| Formula | Space group | Case | Functional | Remark | Result |
|---|---|---|---|---|---|
| LaAu8Ga4 | I4/mmm, #139 | - | r2SCAN meta-GGA | - | electrons per atom (filled shells, Ga 4s) 1.2; band centre from the Fermi level (filled shells, Ga 4s) -7.23 eV; electrons per atom (filled shells, Ga 4p) 2.5; band centre from the Fermi level (filled shells, Ga 4p) -4.35 eV |
| K3Pu2TiS6 | C2/m | - | r2SCAN meta-GGA | - | mean Bader charge (K) 0.80 e; mean Bader charge (Pu) 1.81 e; mean Bader charge (Ti) 1.74 e; mean Bader charge (S) -1.30 e |
| K2ReI6 | P21/c | at 300 K | r2SCAN+rVV10 | - | frequency below which heat is carried in 100 nm grains (50%) 17 cm-1; frequency below which heat is carried in 100 nm grains (90%) 82 cm-1 |
| Ba3Ge2B6O16 | P-1 | neutral Ba vacancy, site 1a at 0 0 0, Ba-rich | r2SCAN meta-GGA | - | defect formation energy 10.65 eV |
| Ac5U2S12 | C2/m | - | HSE06 hybrid DFT | - | calculated band gap 0.33 eV |
| yavapaiite-type BaHf(PO4)2 | - | Ba_i | r2SCAN with HSE06 band edges | further charges may be stable | transition level above valence band (+2/+1) 5.37 eV; transition level below conduction band (+2/+1) 1.46 eV |
| NiGaAm3S7 | P63 | - | r2SCAN meta-GGA | - | calculated least direct gap 0.16 eV; calculated band gap with spin-orbit coupling 0.00 eV |
| Ru3PtCu2Al2 | Fmmm, #69 | - | DFT (PBEsol) | - | density of states within about 0.4 eV of the Fermi level 0.853 states/eV per atom |
| amorphous (HfO2)0.707(Al2O3)0.22(ZrO2)0.073 | - | - | r2SCAN+rVV10 | a learned potential made the glass | density 7.374 g/cm³; Young's modulus 159 GPa; mean coordination of the cations 5.80; mean bond length 2.022 Å; formation energy -3.55 eV/atom |
| Y4SbAs2 | Cmcm, #63 | - | r2SCAN+rVV10 | - | calculated band gap 0.00 eV |
| CaPd2Al | Pmmn, #59 | - | r2SCAN meta-GGA | - | width of hyperbolic range 0.00 eV; mean interband ε2 from 800 to 2500 nm 37 |
| TcRh | P-6m2, #187 | - | r2SCAN meta-GGA | - | volume 13.8 Å³/atom |
| YSc2Se4 | Cmcm, #63 | - | r2SCAN meta-GGA | - | colour CIELAB (L*) 53; colour CIELAB (a*) 0.00; colour CIELAB (b*) -13; colour CIELAB (C*) 13 |
| NaLiSc2S4 | P3m1, #156 | ε_biax = -3% in the (0001) plane | HSE06 hybrid DFT | - | calculated smallest direct gap 3.375 eV; hole mass (harmonic mean over directions) 0.484 m_e; energy relative to the unstrained cell 17.77 meV/atom; mean in-plane stress, positive in tension -5.061 GPa |
| InSbS | C2/m, #12 | - | r2SCAN+rVV10 and r2SCAN | - | mean longitudinal polar phonon 32 meV |
| BaBi4O6Br2 | I4/mmm | Cl substituting for O (next to 2 Bi), 1 in 12 | HSE06+D3(BJ) | doubtful | density of states within about 0.4 eV of the Fermi level 0.070 states/eV per atom |